crystal; space group; case; functional; remark; result
CdIn₂PbCl₆; R3; -; PBEsol; -; computed band gap Eg 2.39 eV
HfVO₄; P4/nmm; -; LAK; -; "average DOS within approximately ±0.4 eV of the Fermi level 0.150 states/eV per atom; spin polarisation near the Fermi level 96.23 %; maximum spin magnetic moment on a single atom 1.119 Bohr magnetons"
monoclinic ZrO₂; P2₁/c; C–Hf defect pair (CO–HfZr); HSE06; "C_O–Hf_Zr(+6) may not be converged; shallow levels aren't counted"; most positive stable net charge 6 e
YSi₂ (001) (I4₁/amd)/AlSb (100) (F4̄3m) interface; -; -; r2SCAN+rVV10; -; "shortest interfacial contact distance 2.51 Å; interface dipole (ID) -0.67 eV"
Ca₂CdAs₂; Cmc2₁; -; r2SCAN+rVV10; -; "spontaneous polarization Ps 14.8 μC cm⁻²; upper bound on the polarization switching barrier 69.9 meV per atom; upper bound on the polar well depth 69.9 meV per atom; upper limit of the intrinsic coercive field 53.1 MV/cm; E_nonpolar − E_polar 69.9 meV per atom"
Sr₂Pd₆SiSb; C2/m; -; r2SCAN; -; "plasma energy ħω_p 2.95 eV; rms electron group velocity at EF 4.25 ×10⁵ m/s; λ × ρ0 26.0 ×10⁻¹⁶ Ω m²; minimum unscreened plasma frequency 2.34 eV; ħω_p (max) 3.33 eV; resistivity × MFP along the best axis 20.9 ×10⁻¹⁶ Ω m²"
Mn₃CrS₆; R3̄; -; r2SCAN; -; "G-modulus 26.9 GPa; tensile modulus 70.5 GPa; Poisson's ratio 0.31; mass per unit volume 3.72 g/cc; bulk modulus B 61.5 GPa; universal anisotropy index (5G_V/GR + KV/KR − 6) 0.90"
BiScSe₃; R3m; valence-band holes; HSE06 with spin–orbit coupling; -; "Seebeck coefficient at 900 K and a carrier concentration of 1e+18 cm⁻³ 296 μV/K; Seebeck coefficient at 900 K and a carrier concentration of 1e+19 cm⁻³ 355 μV/K; Seebeck coefficient at 900 K and a carrier concentration of 1e+20 cm⁻³ 186 μV/K; Seebeck coefficient at 900 K and a carrier concentration of 1e+21 cm⁻³ 61 μV/K"
YPdAgIn; F-43m; -; r2SCAN; -; "partial DOS of Y 4d states at EF per eV and Y atom 0.88; partial DOS of Pd 4d states at EF per eV and Pd atom 0.28; partial DOS of Ag 4d states at EF per eV and Ag atom 0.080; partial DOS of In 5s states at EF per eV and In atom 0.029; partial DOS of In 5p states at EF per eV and In atom 0.64"
PdPtH6; R-3; -0.8% biaxial strain in the (10-10) plane; TM; -; volume per atom 7.8 A^3/atom
TiSe₂; R3̄m; -; HSE12s; -; average DOS within approximately ±0.2 eV of the Fermi level 0.065 states/eV per atom
AgIn₁₂Ga₆; R3̄; -; r2SCAN; -; "electric field gradient Vzz at Ag 7.84 ×10²¹ V/m²; Ag-site field-gradient asymmetry parameter 0.00; electric field gradient Vzz at Ga 1.95 ×10²¹ V/m²; Ga-site field-gradient asymmetry parameter 0.72; magnitude of the Ga quadrupole coupling constant 8.04 MHz; highest NQR transition frequency for Ga 4.36 MHz"